Crystal  Symmetry  System  Method  Remark  Result
Na<sub>2</sub>BaSiO<sub>4</sub>  I-42m, No. 121  -  r²SCAN  -  EFG tensor eigenvalue V<sub>zz</sub> for Na 2.46 ×10²¹ V/m²; η of the EFG at Na 0.00; magnitude of e²qQ/h at the Na site 6.18 MHz; highest-frequency Na NQR line 3.09 MHz; EFG tensor eigenvalue V<sub>zz</sub> for Ba -8.89 ×10²¹ V/m²; η of the EFG at Ba 0.00
amorphous Al<sub>2</sub>O<sub>3</sub>–HfO<sub>2</sub>–SrO (37.9 mol% Al<sub>2</sub>O<sub>3</sub>, 55.2 mol% HfO<sub>2</sub>, 6.9 mol% SrO)  -  -  r2SCAN+rVV10  a learned potential made the glass  constant-volume specific heat (harmonic approximation, 500 K) 0.490 J/g·K; constant-volume specific heat (harmonic approximation, 600 K) 0.512 J/g·K
Mg6PdO8  Fm-3m  -  HSE06  -  optical dielectric constant 3.52; optical refractive index 1.87; linear birefringence 0.000; sub-gap reflectivity R 0.093; high-frequency polarizability α<sub>∞</sub> 16.3 Å³ per formula unit
Mg-Au-Ga compound MgAu<sub>8</sub>Ga<sub>2</sub>  P-1, No. 2  neutral Ga vacancy defect, calculated in a cell of 33 atoms  HSE06  -  density of states N(E) averaged over approximately E<sub>F</sub> ± 0.4 eV 0.214 states/eV per atom
La6SbSe3S2  C2/m  -  r2SCAN+rVV10  -  R(450 nm) 22 %; R(550 nm) 20 %; R(633 nm) 15 %; R(650 nm) 16 %
Na<sub>6</sub>PtAs<sub>2</sub> (sodium platinum arsenide)  R-3m, No. 166  -  r²SCAN  -  energy above the convex hull 18 meV per atom; cohesive energy (E<sub>coh</sub>) 2.51 eV per atom; crystal density 3.95 g/cm^3; formation energy per atom including spin-orbit coupling -0.515 eV per atom
Ba<sub>3</sub>NpZr<sub>2</sub>O<sub>9</sub> (barium neptunium zirconium oxide)  P-3m1, No. 164  -  r²SCAN  -  m<sub>e</sub>*[001] 14 m_0
alpha-BaZn<sub>2</sub>As<sub>2</sub>  -  -  HSE06  -  calculated minimum direct band gap 0.78 eV